CF4 (carbon tetrafluoride) (space group C2/c), (001) surface | r2SCAN+D4 | γ_surf 0.06 J/m2
Rb2KNaCu2As2 (space group Pm) | r2SCAN | polycrystalline transverse sound velocity 1.473 km s⁻¹ | Debye temperature Θ_D from the average sound velocity 161.2 K
Ti4CoPd (space group P4/mmm), neutral Ti-site vacancy (13-fold site), vs. pure elements, 24 atoms/cell | r2SCAN | E_f 3.30 eV
TaCo6Al5 (space group Cmmm) | PET-OMat-S (machine-learned potential) | G_Hill 68.27 GPa | Hill-averaged Young's modulus 181.4 GPa | Poisson's ratio (Hill) 0.329 | polycrystalline P-wave velocity 5.930 km s⁻¹ | polycrystalline transverse sound velocity 2.995 km s⁻¹ | Debye temperature Θ_D from the average sound velocity 434.6 K
URh2Ge2 (space group P4/nmm) | r2SCAN | N(E_F) including spin-orbit coupling 0.77 per eV per atom
Ca2Mg2As2O (space group I4/mmm), 300 K | r2SCAN | phonon thermal conductivity along the a axis 9.2 W m⁻¹ K⁻¹ | b-axis lattice thermal conductivity 9.2 W m⁻¹ K⁻¹ | lattice thermal conductivity along [001] 4.6 W m⁻¹ K⁻¹
RbCdFe2Br8 (space group C2/m) | r2SCAN+U+rVV10 | net magnetization 0.75 μ_B/atom
beta-lithium gallate, Li-site vacancy | r2SCAN, against HSE06's band edges | acceptor CTL w.r.t. VBM 1.79 eV | energy separation between the deepest defect level and the nearest band edge 1.79 eV
Ca2Au7Zn12 (space group P-6) | r2SCAN | worst-axis ρ_0λ 19.7 ×10⁻¹⁶ Ω m²
KLi6TaO6 (space group R-3m) | r2SCAN | per-atom electron population of the occupied K(3p) states 5.9 | occupied K 3p band centre relative to the VBM -12.80 eV | per-atom electron population of the occupied Ta(5d) states 2.4 | occupied Ta 5d band centre relative to the VBM -3.25 eV | per-atom electron population of the occupied O(2p) states 5.2 | occupied O 2p band centre relative to the VBM -1.73 eV
Ba2PdF6 (space group Cmce), F 1s core level, reference: LiF, in space group 225 | r2SCAN | initial-state contribution to the binding energy shift 2.86 eV | final-state contribution to the core-level shift -1.22 eV
ordered ZnTe0.5Se0.5 (space group R3m) | r2SCAN+rVV10 | pressure shift rate of the highest-frequency vibrational mode 6.0 cm-1/GPa | mode Grüneisen parameter γ of the highest optical phonon 1.64 | minimum of −∂ln ω_i/∂ln V over modes with ω_i ≥ 50 cm-1 0.6 | bulk modulus 58 GPa